DFT results

DFT (r2SCAN) gives CdHgSe$_6$Te$_4$Zn$_8$ (space group #5) a unit cell volume of 1048 Å³ and a number of atoms in the cell of 40. PET-OMat-S (machine-learned potential) predicts that Cd$_3$Se$_3$Te$_2$Zn$_2$ (space group #8) has a volume of the conventional unit cell of 593.0 Å³ and a number of formula units Z of 2. MACE-MPA-0 (machine-learned potential) predicts that intermetallic Hf$_3$Ru$_4$Al (space group #47) has a unit cell volume (Z = 1) of 129.1 Å³. GFN1-xTB (tight binding) gives As$_6$BGa$_5$ (space group #6) a volume of the conventional unit cell of 264.2 Å³ and a number of formula units Z of 1. MACE-MPA-0+D3(BJ) (machine-learned potential) predicts that KScC2O6 (space group R-3) has a volume of the unit cell (hexagonal axes, 30 atoms) of 387.4 Å³. DFT (LDA) predicts that magnesium zinc oxide (Mg$_2$ZnO$_3$) (space group #71) has a unit cell volume (12 atoms) of 121.5 Å³ and a volume per atom of 10.13 Å³. DFT (r2SCAN) gives copper chromium tin sulfide (Cu$_2$Cr$_3$SnS$_8$) (space group #166) a unit cell volume (hexagonal axes, Z = 3) of 755.6 Å³. DFT-PBEsol predicts that lithium mercury bromide (Li$_2$HgBr$_4$) (space group #121) has a conventional cell volume of 397.8 Å³, a number of formula units Z of 2 and a volume per atom of 28.41 Å³. optB86b-vdW gives Ti3VC2N2 (space group P4mm) a volume of the conventional unit cell (8 atoms) of 76.01 Å³. DFT-PBEsol predicts that strontium cadmium oxide (Sr$_3$Cd$_2$O$_5$) (space group #71) has a conventional cell volume of 318.4 Å³ and a number of atoms in the cell of 20. DFT (r2SCAN) gives Sb2S3 (space group P21/m) a unit-cell volume of 284.9 Å³ and a number of atoms in the cell of 10. SevenNet-l3i5 (machine-learned potential) gives C$_4$Cr$_6$HfN$_4$Ti (space group #2) a unit-cell volume of 152.7 Å³ and a number of formula units Z of 1. r2SCAN+rVV10 predicts that magnesium indium chloride (MgInCl$_3$) (space group #62) has a unit-cell volume (Z = 4) of 484.4 Å³. DFT-PBEsol predicts that indium gallium aluminum nitride (InGa$_3$Al$_2$N$_6$) (space group #156) has a unit cell volume of 140.5 Å³, a number of formula units Z of 1 and a volume per atom of 11.71 Å³. DFT-PBE predicts that B$_2$CuLiSi$_2$ (space group #164) has a conventional cell volume (6 atoms) of 75.33 Å³ and a volume per atom of 12.55 Å³. DFT (r2SCAN) gives potassium lithium mercury sulfide (KLiHgS$_2$) (space group #156) a unit cell volume of 117.6 Å³ and a number of formula units Z of 1. r2SCAN+rVV10 predicts that C14H16 (space group P-1) has a unit cell volume of 485.4 Å³ and a number of atoms in the cell of 60. vdW-DF3-opt2 predicts that orthorhombic CaZrO3 (space group Pnma) has a unit cell volume of 257.0 Å³ and a number of formula units Z of 4. DFT (r2SCAN) gives thorium osmium carbide (ThOs$_3$C) (space group #221) a conventional cell volume of 76.35 Å³ and a number of atoms in the cell of 5. DFT-PBEsol predicts that cesium palladium bromide (CsPdBr$_3$) (space group #15) has a cell volume V (20 atoms) of 678.4 Å³. r2SCAN+rVV10 gives BC$_2$Sc$_2$ (space group #139) a conventional cell volume of 117.7 Å³ and a number of atoms in the cell of 10. DFT-PBEsol gives InGaAl2N4 (space group R-3m, no. 166) a cell volume (hexagonal axes) of 231.2 Å³, a number of atoms in the cell of 24 and a volume per atom of 9.633 Å³. DFT (LDA) predicts that intermetallic Mg$_2$GaSn (space group #139) has a unit cell volume of 163.6 Å³ and a number of formula units Z of 2. r2SCAN+rVV10 gives Cl$_2$F$_2$Ta (space group #71) a unit cell volume (Z = 4) of 376.8 Å³.